DFT results

Compound  Space group  Method  Remark  top zone-centre optical mode [1/cm]
ordered ZnI0.5Br1.5  P-4m2, No. 115  MACE-MPA-0 (machine-learned potential)  without LO-TO splitting  128
RaSr3Zr4O12  I4mm, No. 107  r²SCANh  without LO-TO splitting  797